DFT results

formula, space group, method, result
HgZnSe2, #156, PET-OMAD-S (machine-learned potential), lowest optical phonon at the zone centre (negative if imaginary) 19.82 cm⁻¹
Mg2NiAu4, #139, DFT (PBEsol), lowest optical phonon at the zone centre (negative if imaginary) 23.54 cm⁻¹; resistivity from phonons at 300 K (in the basal plane) 12.44 μΩ cm; resistivity from phonons at 300 K (along c) 16.45 μΩ cm; electron-phonon coupling constant λ 0.159; electrons' mean free path at 300 K 19.89 nm